Eu on BAs(001) by r2SCAN → interface energy E<sub>int</sub> -2.44 J m⁻²
ScZrAl<sub>4</sub> (F-43m) by r2SCAN → C<sub>11</sub> 246 GPa, C<sub>12</sub> 39.8 GPa, C<sub>44</sub> 90.3 GPa
SrAu<sub>3</sub>Sc<sub>4</sub>O<sub>12</sub> (Im-3) by r2SCAN → volume 12.1 Å^3/atom
Pb2SnS3 (Pmmn), +0.5% biaxial strain in the (001) plane by LDA → volume 25.0 Å^3/atom
FeSn<sub>2</sub>F<sub>6</sub> (P-1) by r²SCAN+U+rVV10 → Fe 3d orbital occupancy per atom 6.1, iron 3d band centre (filled states only, valence band top at zero) -3.28 eV, Sn 5s orbital occupancy per atom 1.8, tin 5s band centre (filled states only, valence band top at zero) -3.71 eV, Sn 5p orbital occupancy per atom 0.8, tin 5p band centre (filled states only, valence band top at zero) -4.57 eV
CdMn<sub>3</sub>Br<sub>8</sub> (R-3m) by r²SCAN+U+rVV10 → avg. Bader vol. (Cd) 16.6 Å^3, avg. Bader vol. (Mn) 12.2 Å^3, avg. Bader vol. (Br) 34.4 Å^3
Rb2LiCrI6 (P-3m1) by PBEsol → volume 37.0 Å^3/atom
Ca2ZrVO6 (P21/c) by r²SCAN+U → energy above hull (E<sub>hull</sub>) 26 meV atom⁻¹, crystal density 4.46 g/cm³
orthorhombic NaCo2CrF8 (Cmmm) by r²SCAN+U → energy above hull (E<sub>hull</sub>) 24 meV atom⁻¹, crystal density 4.00 g/cm³
P6/mmm TaB2(10-11) on P63mc CdSe(0001)A by r²SCAN+rVV10 → closest atomic contact across the interface 2.00 angstrom, interface dipole -0.374 eV
Y<sub>4</sub>Pt<sub>2</sub>O (P2<sub>1</sub>/m) by r2SCAN → E<sub>f</sub> -1.68 eV atom⁻¹
CrZrSnO<sub>6</sub> (P4<sub>2</sub>nm), at 300 K by r²SCAN+U → wavenumber below which modes carry 50% of the heat in a polycrystal with 100 nm grains 100 cm^-1, wavenumber below which modes carry 90% of the heat in a polycrystal with 100 nm grains 237 cm^-1
silicon aluminum oxynitride glass (Al/(Si+Al) = 0.3, N/(N+O) = 0.32) by r²SCAN+rVV10 (remark: a learned potential made the glass) → volumetric mass density 2.78 g/cm³
Sr3Ag2Sn4 (C2/m) by r2SCAN → Fermi-level density of states g(E<sub>F</sub>) in the presence of SOC 0.39 per eV per atom
Zr<sub>0.89</sub>Ta<sub>0.11</sub>O<sub>2.06</sub> glass by r²SCAN+rVV10 (remark: a learned potential made the glass; this method failed its lab check; its conductivities tend to be low) → thermal conductivity (Allen-Feldman, 300 K) 1.00 W m⁻¹ K⁻¹, thermal diffusivity (300 K) 0.396 mm²/s
DyCuSn (P6<sub>3</sub>mc), free holes by r²SCAN + spin-orbit coupling (remark: The undoped crystal's own electrons and holes change the coefficient by 10 μV/K or more up to 10²⁰ per cm³ at 300 K, up to 10²⁰ at 600 K and up to 10²¹ at 900 K, and the second set's often at heavier doping and lower temperature too. Those values, of which some even have their sign reversed, hang on the overlap, and on giving electrons and holes the same relaxation time. r2SCAN can close a real gap. In the DFT code and without spin-orbit coupling, HSE06 gives these bands no gap) → thermopower S with 1e+18 carriers/cm³ at 300 K -13 uV/K, thermopower S with 1e+19 carriers/cm³ at 300 K -13 uV/K, thermopower S with 1e+20 carriers/cm³ at 300 K -13 uV/K, thermopower S with 1e+21 carriers/cm³ at 300 K 2 uV/K
TaNb12Ir3 (Pmmm) by r2SCAN → avg. Bader vol. (Ta) 20.0 Å^3, avg. Bader vol. (Nb) 15.5 Å^3, avg. Bader vol. (Ir) 24.1 Å^3
Hf<sub>2</sub>Co<sub>3</sub>Ru (R-3m) by r2SCAN → crystal density 12.2 g/cm³
NbV<sub>2</sub>Ga (Fm-3m) by r2SCAN → bulk elastic modulus 146 GPa
ordered Zr<sub>0.5</sub>Ti<sub>0.5</sub>TaMo<sub>3</sub> (Amm2), -1.5% biaxial strain in the (001) plane, other dimensions held by EAM (force field) → elastic strain energy 12.33 meV atom⁻¹, average in-plane stress (σ<sub>xx</sub> + σ<sub>yy</sub>)/2 (tensile > 0) -8.222 GPa
CaAu<sub>2</sub>SnS<sub>4</sub> (I222) by HSE06 + spin-orbit coupling → undoped a-axis Seebeck coefficient at 900 K -706 uV/K, thermoelectric power of the undoped crystal parallel to the c axis at 900 K 396 uV/K
vacancy-ordered double perovskite Cs<sub>2</sub>ZrCl<sub>6</sub>, electrons in the conduction band by r²SCAN + spin-orbit coupling → thermopower S with 1e+18 carriers/cm³ at 300 K -743 uV/K, thermopower S with 1e+19 carriers/cm³ at 300 K -545 uV/K, thermopower S with 1e+20 carriers/cm³ at 300 K -346 uV/K, thermopower S with 1e+21 carriers/cm³ at 300 K -148 uV/K
RbBiGeS<sub>4</sub> (P2<sub>1</sub>/c) by r²SCAN+rVV10 → energy above hull (E<sub>hull</sub>) 0.0 meV atom⁻¹, E<sub>coh</sub> per atom 3.59 eV atom⁻¹, crystal density 4.37 g/cm³, formation energy with SOC -0.721 eV atom⁻¹ [lab value: RbBiGeS4 (monoclinic): density 4.287 g/cm³ (153 K, calculated from X-ray cell)]
ordered In<sub>0.4</sub>Ga<sub>0.6</sub> (Fdd2) by r2SCAN → L* (CIELAB colour) 94, color coordinate a* 0.00, CIELAB b* 0.00, chroma in the CIE L*a*b* colour space 0.00